Simulation summary

formula; space group; case; method; remark; density of states at the Fermi level [states/eV per atom]
tetragonal Cs2AuSbBr6; P4/mmm, #123; at the lattice parameters of Cs2AuSbI6; DFT (r2SCAN); doubtful; 0.197